Calculated properties

Task: estimate the SevenNet-0 (machine-learned potential) result for B2 RuSc.
Answer: volume of the unit cell 33.17 Å³ and number of atoms in the cell 2

Q: What does PET-OMat-S (machine-learned potential) give for PdPt7Se8 (Pm)?
A: The unit cell volume is 325.8 Å³ and the number of atoms in the cell is 16.